Calculated properties

ZnIn3AsSe4 (space group P1, triclinic), electron carriers
functional: r²SCAN + spin-orbit coupling
300 K Seebeck coefficient when doped to 1e+18 carriers per cubic centimeter: -230 μV K⁻¹
300 K Seebeck coefficient when doped to 1e+19 carriers per cubic centimeter: -81 μV K⁻¹
300 K Seebeck coefficient when doped to 1e+20 carriers per cubic centimeter: -23 μV K⁻¹

scheelite lutetium niobate
functional: MACE-MPA-0 (machine-learned potential)
volume per atom: 12.2 Å³/atom

AgCuHgSnTe4 (space group I-4, tetragonal), +1.5% uniaxial deformation along [100]
functional: HSE
theoretical lowest direct bandgap: 0.226 eV

SrZrGe2O7 (space group C2, monoclinic), for T = 600 K
functional: r²SCAN
wavenumber below which vibrational modes carry 50% of the heat current: 91 cm^-1
wavenumber below which vibrational modes carry 90% of the heat current: 330 cm^-1

chalcopyrite CuAlSe2 (space group I-42d), interstitial Se, in the growth that favours it most
functional: r²SCAN with HSE06 band edges
formation energy for EF in the middle of the band gap: 2.36 eV

Ni4GeSb (space group Cmcm)
functional: r²SCAN
reflectivity at 450 nm: 46 %
reflectivity at 550 nm: 53 %
reflectivity at 633 nm: 63 %
reflectivity at 650 nm: 64 %

CsAgNpS3 (space group Cmcm, orthorhombic)
functional: r²SCAN+rVV10
occupied Np 5f band center relative to the valence band maximum: -0.79 eV
S 3p PDOS per atom integrated over occupied states: 4.7
occupied S 3p band center relative to the valence band maximum: -2.31 eV

Fr2AgGaF6 (space group Fm-3m, cubic), under biaxial strain of +1.5% in the (111) plane
functional: HSE
lowest Γ-point phonon frequency excluding acoustic modes (imaginary reported as negative): 53.80 cm^-1

(10-1-1)-oriented Sc2ZrW2ReOs2 surface (space group R-3m, rhombohedral)
functional: r²SCAN
surface energy: 2.76 J/m^2

MgB9N (space group R-3m, rhombohedral), V(N) (q = 0) center, N-rich growth conditions
functional: r²SCAN
formation energy without structural relaxation: 6.48 eV

(010)-oriented brannerite-type copper metavanadate surface (space group C2/m, monoclinic), terminated by CuV2O6 over CuV2O6, from the bulk band edges
functional: HSE
surface electron affinity: 4.93 eV

LaPdBi (space group F-43m), La vacancy, in the growth that favours it most
functional: r²SCAN+rVV10 with HSE06 band edges
charge-state 0 formation energy (EF at the VB maximum): 2.72 eV
charge-state -1 formation energy (EF at the VB maximum): 2.73 eV
charge-state -2 formation energy (EF at the VB maximum): 2.77 eV
charge-state -3 formation energy (EF at the VB maximum): 2.85 eV

BaNi2F6 (space group Pnma)
functional: r²SCAN+U
ΔHf: -2.93 eV atom⁻¹

C28H24N2O4S2 (space group P-1, triclinic)
functional: r²SCAN+rVV10 shifted to the HSE06 gap
refractive index at 29° from [001] at a wavelength of 589 nm: 1.69
RI at 589 nm (vibration direction 23° from a): 1.85
RI at 589 nm (vibration direction 20° from b): 2.22

CuC5N2H5I (space group P-1)
functional: r²SCAN+rVV10
electron effective mass parallel to the layers: 2.5 m_0
electron effective mass for density of states calculations: 5.0 m_0
effective density of states in the conduction band at 300 K: 2.8e+20 cm⁻³
gap to the next-higher conduction band: 1.10 eV
hole mass: 4.1 m_0
in-plane mh*: 4.6 m_0

Hf2WAl (space group P4/mmm, tetragonal)
functional: r²SCAN
theoretical energy gap including spin-orbit interaction: 0.00 eV

Ta3W2 (space group R-3m, rhombohedral)
functional: RPA@r²SCAN
ΔHf: -0.07 eV atom⁻¹

La5Zn3 (space group I4/mcm)
functional: r²SCAN
average QTAIM charge of La: 0.81 e
average QTAIM charge of Zn: -1.35 e

Ba6CeO8 (space group Fm-3m, cubic)
functional: r²SCAN
energy above the convex hull: 21 meV atom⁻¹
atomisation energy per atom: 5.56 eV atom⁻¹
ρ: 5.58 g/cm³

TiNbNiAu (space group P4mm, tetragonal)
functional: r²SCAN
Ti 3d PDOS per atom integrated over occupied states: 2.9
centroid of the occupied Ti 3d PDOS (EF = 0): -1.86 eV
Nb 4d PDOS per atom integrated over occupied states: 4.3
centroid of the occupied Nb 4d PDOS (EF = 0): -2.33 eV
Ni 3d PDOS per atom integrated over occupied states: 8.8
centroid of the occupied Ni 3d PDOS (EF = 0): -2.06 eV

InCrWO6 (space group P-31c)
functional: r²SCAN+U and HSE06
static relative permittivity: 21.1

V4GaPb (space group P4/mmm, tetragonal)
functional: SevenNet-l3i5 (machine-learned potential)
lowest Γ-point phonon frequency excluding acoustic modes (imaginary reported as negative): 73.68 cm^-1

IGZO (InGaZnO4) (space group P2/m, monoclinic), (V(Ga) + N(O)) complex, alloy in an ordered configuration
functional: PBE0
remark: the host may rearrange around N_O–v_Ga(+1); the host may rearrange around N_O–v_Ga(0)
(+/0) level relative to the valence band maximum: 2.73 eV

CuAgAu2 (space group I4/mmm, tetragonal)
functional: r²SCAN
bare Drude plasma energy: 8.43 eV
plasmonic FOM (−Re ε/Im ε) at 633 nm: 2.6
absorptance averaged over the solar spectrum in the opaque limit: 20 %
visible light transmittance of a 10 nm film: 50 %
energy width ΔE of the hyperbolic window: 0.00 eV
average interband contribution to Im(ε) in the 800–2500 nm range: 14

Sb0.036B0.964N (space group P6_3/mmc, hexagonal), substitutionally disordered alloy
functional: r²SCAN+rVV10
remark: The cell didn't keep the structure that is given, since its atoms moved up to 1.2 Å from their sites, so its values are those of a distorted form
volume per atom: 9.7 Å³/atom

HoWO4Cl (space group P4/nmm, tetragonal)
functional: r²SCAN
incompressibility: 52 GPa

Cs2(SH)I (space group P2_1/m, monoclinic)
functional: r²SCAN+rVV10
theoretical smallest direct band-gap energy Eg,dir: 3.85 eV
theoretical energy gap including spin-orbit interaction: 3.81 eV

V3Ta2Al (space group P4/mmm, tetragonal), at the lattice parameters of V3W2Al
functional: HSE
density of states within about 0.2 eV of the Fermi energy: 0.692 states/eV per atom
arithmetic mean of the Voigt and Reuss shear moduli: 52.92 GPa
VRH Young's modulus: 147.3 GPa
elastic modulus C11: 304.3 GPa
elastic modulus C12: 229.8 GPa
elastic modulus C13: 161.2 GPa

FeCo6Ga5 (space group Cmmm, orthorhombic)
functional: r²SCAN
Fe 3d PDOS per atom integrated over occupied states: 6.6
centroid of the occupied Fe 3d PDOS (EF = 0): -3.38 eV
Co 3d PDOS per atom integrated over occupied states: 8.0
centroid of the occupied Co 3d PDOS (EF = 0): -1.93 eV
Ga 4s PDOS per atom integrated over occupied states: 1.1
centroid of the occupied Ga 4s PDOS (EF = 0): -7.74 eV

YNi3 deposited on GaN(0001)
functional: r²SCAN
interfacial energy per unit area (γ_int): 1.03 J/m^2

TaVFe4 (space group F-43m, cubic)
functional: r²SCAN
volume magnetization μ0M: 0.85 T
spin polarization at the Fermi level: -36 %

CsTlSnO3 (space group C2/c, monoclinic)
functional: r²SCAN
energy above the convex hull: 99 meV atom⁻¹
atomisation energy per atom: 3.85 eV atom⁻¹
ρ: 6.30 g/cm³
ΔHf (incl. SOC): -1.395 eV atom⁻¹